Calculated properties

formula & space group & method & result \\
\hline
hexagonal AgBaCu & No. 187 & r2SCAN & unit cell volume 81.87 Å³; number of atoms in the cell 3 \\
triclinic Li$_2$Mo$_3$S$_4$ & No. 2 & r2SCAN & unit cell volume 297.7 Å³; number of atoms in the cell 18 \\
MgPt3Al5 & Imm2 & r2SCAN & unit cell volume (Z = 2) 315.5 Å³ \\
rhombohedral AgCu$_7$O$_4$ & No. 166 & WC & unit cell volume (hexagonal axes) 466.6 Å³; number of atoms in the cell 36 \\
triclinic As$_2$NbP$_2$Ta & No. 1 & r2SCAN & unit cell volume (6 atoms) 102.4 Å³ \\
monoclinic Mn$_7$O$_{12}$ & No. 12 & r2SCAN & unit cell volume 413.4 Å³; number of atoms in the cell 38 \\
monoclinic GaInLa$_2$O$_6$ & No. 12 & SevenNet-l3i5 (machine-learned potential) & unit cell volume 266.7 Å³; number of formula units Z 2 \\
trigonal Li$_4$O & No. 164 & r2SCAN & unit cell volume (Z = 16) 1078 Å³; volume per atom 13.47 Å³ \\
CrNbCSi & R3m & MACE-MPA-0 (machine-learned potential) & unit cell volume (hexagonal axes, Z = 3) 149.4 Å³; volume per atom 12.45 Å³ \\
trigonal Ba$_2$ClH$_3$ & No. 164 & LDA & unit cell volume 113.7 Å³; number of atoms in the cell 6 \\
rhombohedral Hf$_2$Li$_6$N$_8$SrZr$_2$ & No. 166 & r2SCAN & unit cell volume (hexagonal axes) 622.4 Å³; number of formula units Z 3 \\
tetragonal AgKSe & No. 129 & HSE06 & unit cell volume (Z = 2) 158.8 Å³ \\